Computed values

TlCsF3 (R-3) by r2SCAN+rVV10 => density ρ 6.17 g cm⁻³, cohesive energy Ec 3.64 eV per atom